## rhombohedral BaLa₂Co (R3m)
r²SCAN results
unit cell volume (hexagonal axes): 447.5 Å³
number of atoms in the cell: 12

## Ba2SrMoO6 (Fm-3m)
LDA results
cell volume (Z = 4): 606.7 Å³

## rhombohedral Zr₃C (R3̄c)
r²SCAN results
cell volume V (hexagonal axes, Z = 6): 457.7 Å³

## trigonal TiAg₂F₈ (P3̄m1)
GGA-PBEsol results
unit cell volume: 152.9 Å³
number of formula units Z: 1

## K3Pd8Hg (P3m1)
r²SCAN results
conventional cell volume: 232.2 Å³
number of formula units Z: 1

## tetragonal Tl₂SBr₅Cl (I4mm)
LAK results
conventional cell volume: 553.3 Å³
number of formula units Z: 2

## monoclinic Ge₅S₃Se₇ (Cm)
rev-vdW-DF2 results
volume of the conventional unit cell (30 atoms): 674.4 Å³

## tetragonal ZrNiSi₂ (P4mm)
GGA-PBEsol results
conventional cell volume (Z = 1): 58.35 Å³